## TlSc2PS2 (space group P-3m1)
DFT-r2SCAN results
net moment: 0.00 μB/formula unit

## intermetallic HfMo2Al (space group #225)
DFT-r2SCAN results
net moment: 0.00 μB/formula unit

## Al2TiS4 (aluminum titanium sulfide) (space group #156)
r²SCAN+rVV10 results
net moment: 0.00 μB/formula unit

## BaHg2As2 (space group Pnma)
DFT-r2SCAN results
net moment: 0.00 μB/formula unit

## PdSnF8 (palladium tin fluoride) (space group #12)
DFT-r2SCAN results
net moment: 0.00 μB/formula unit

## BaAl4 (space group I4/mmm)
DFT-PBEsol results
net moment: 0.00 μB/formula unit

## K7Tl3Hg9MoS20 (space group C2)
r²SCAN+rVV10 results
net moment: 0.00 μB/formula unit

## Al2IrO6 (aluminum iridium oxide) (space group #150)
DFT-r2SCAN results
net moment: 0.00 μB/formula unit